First-principles data

hexagonal intermetallic LaNi₃Sn₂ (P6̄2m)
functional: r2SCAN meta-GGA
ε2 at 0.5 eV excluding the intraband (Drude) term: 75
ε2 at 0.75 eV excluding the intraband (Drude) term: 51
ε2 at 1 eV excluding the intraband (Drude) term: 36
ε2 at 1.25 eV excluding the intraband (Drude) term: 24
ε2 at 1.5 eV excluding the intraband (Drude) term: 21
ε2 at 2 eV excluding the intraband (Drude) term: 15

La3GaO (Pm-3m)
functional: r2SCAN+rVV10
formation enthalpy: -1.55 eV per atom

Ba2Se3 (I41md)
functional: r2SCAN+rVV10
Pugh ratio (K/G): 2.05
longitudinal speed of sound: 3.30 km/s
vt: 1.80 km/s
average sound velocity: 2.00 km/s
T_Debye: 188 K
amorphous limit of the lattice thermal conductivity: 0.38 W m⁻¹ K⁻¹

SrYPd4In2 (P-6m2)
functional: r2SCAN meta-GGA
PDOS(EF) of strontium 4d orbitals per eV per atom of Sr: 0.45
PDOS(EF) of yttrium 4d orbitals per eV per atom of Y: 0.71
PDOS(EF) of palladium 4d orbitals per eV per atom of Pd: 0.19
PDOS(EF) of indium 5s orbitals per eV per atom of In: 0.054
PDOS(EF) of indium 5p orbitals per eV per atom of In: 0.74

a-P₂O₅ gate dielectric on GaN
functional: r2SCAN meta-GGA
remark: a learned potential made the glass
ρ (insulator): 1.92 g/cm³
high-frequency dielectric constant of the insulator: 1.99

orthorhombic intermetallic Cu₃Pb (Pmmn)
functional: r2SCAN meta-GGA
average volume per atom: 15.6 Å^3/atom

Ga₂O₃ glass, fluorine interstitial, avg. over sites
functional: HSE06 hybrid DFT
remark: this method missed its lab check; a learned potential made the glass
vertical trap level above the valence band edge for q = 0 → -1: 2.80 eV
0 → -1 charge transition level below the conduction band bottom, atoms fixed in the relaxed structure of charge state 0: 0.95 eV

orthorhombic intermetallic BaInSn₂ (Pnma)
functional: r2SCAN meta-GGA
avg. Bader charge (Ba): 1.25 e
avg. Bader charge (In): -0.13 e
avg. Bader charge (Sn): -0.56 e

monoclinic Cs₂MnP₂Se₆ (P2₁/c)
functional: r2SCAN+rVV10
shear modulus G: 8.9 GPa
E: 23.1 GPa
transverse contraction ratio: 0.30
calculated density: 4.34 g/cm³
B: 18.4 GPa
Ranganathan–Ostoja-Starzewski anisotropy index: 3.1

C15H6BrNO3 (P-1)
functional: HSE06 hybrid DFT
computed direct gap Eg^dir: 2.68 eV
computed energy gap including spin-orbit interaction: 2.23 eV

orthorhombic YAsTe (Pnma), electron transport
functional: r2SCAN + SOC
remark: The undoped crystal's own electrons and holes change the coefficient by 10 μV/K or more up to 10²⁰ per cm³ at 300 K, up to 10²⁰ at 600 K and up to 10²⁰ at 900 K, and the second set's often at heavier doping and lower temperature too. Those values hang on the overlap, and on giving electrons and holes the same relaxation time. r2SCAN can close a real gap. HSE06 gives these bands no gap
S at carrier concentration 1e+18 cm⁻³ and T = 600 K: -23 uV/K
S at carrier concentration 1e+19 cm⁻³ and T = 600 K: -23 uV/K
S at carrier concentration 1e+20 cm⁻³ and T = 600 K: -26 uV/K
S at carrier concentration 1e+21 cm⁻³ and T = 600 K: -40 uV/K

rhombohedral SrZn₃(CO₃)₄ (R32)
functional: r2SCAN meta-GGA
energy above the convex hull: 29 meV atom⁻¹
cohesive energy (E_coh): 5.30 eV per atom
calculated density: 4.12 g/cm³